Simulation summary

DFT (r2SCAN) run on cooperite (PtS) finished: unit-cell volume = 75.12 Å³, number of atoms in the cell = 4
N12 run on Pd₂In₃ intermetallic (space group P3̄m1) finished: unit-cell volume = 99.36 Å³, number of formula units Z = 1
MACE-MPA-0 (machine-learned potential) run on Sn2CO6 (space group C222) (remark: doubtful: it relaxed to a cell whose proportions differ from the given one's by over 8%) finished: unit-cell volume = 301.8 Å³, number of formula units Z = 2
DFT (r2SCAN) run on Cu1 O5 Se2 (space group P2₁/c) finished: unit-cell volume = 447.4 Å³, number of atoms in the cell = 32
PBEsol+U run on Mg₂ZnNiO₄ (magnesium zinc nickel oxide) (space group Cmmm) (remark: not the ground state) finished: unit-cell volume = 145.5 Å³, number of atoms in the cell = 16
DFT (r2SCAN) run on Sc₂CoRh intermetallic (space group P4/mmm) finished: unit-cell volume = 64.48 Å³, number of atoms in the cell = 4
SevenNet-l3i5 (machine-learned potential) run on Cs₂SrCdBi₂ intermetallic (space group P4̄m2) finished: unit-cell volume (Z = 1) = 268.1 Å³
PET-MAD-S 1.6 (machine-learned potential) run on Ba₂GaNbO₆ (barium gallium niobium oxide) (space group Fm3̄m) finished: unit-cell volume = 525.6 Å³, number of atoms in the cell = 40, volume per atom = 13.14 Å³
MACE-MPA-0 (machine-learned potential) run on Mg2 O3 Se2 Zn3 (space group P1) finished: unit-cell volume (Z = 1) = 162.7 Å³
hybrid DFT (HSE06) run on SnGeC6 (space group P3m1) finished: unit-cell volume = 77.32 Å³, number of formula units Z = 1, volume per atom = 9.665 Å³
DFT (r2SCAN) run on S1 Te4 Zn5 (space group Imm2) finished: unit-cell volume = 531.5 Å³, number of formula units Z = 2
MACE-MPA-0 (machine-learned potential) run on stannite Cu2MnSnS4 (space group I-42m) finished: unit-cell volume = 329.6 Å³, number of atoms in the cell = 16
MACE-MPA-0 (machine-learned potential) run on ordered Mg₀.₂₅Zn₀.₇₅O (space group I4/mmm) finished: unit-cell volume = 160.9 Å³, number of atoms in the cell = 16, volume per atom = 10.06 Å³
DFT (r2SCAN) run on Cd1 Pb4 S3 Se2 (space group I4mm) finished: unit-cell volume = 533.4 Å³, number of atoms in the cell = 20
r2SCAN+rVV10 run on S1 Sb4 Se1 Te4 (space group R3̄m) finished: unit-cell volume (hexagonal axes) = 919.8 Å³, number of atoms in the cell = 30
r2SCAN+rVV10 run on C₁₆H₁₆Br₂O₄S₂ (space group C2/c) finished: unit-cell volume (160 atoms) = 1680 Å³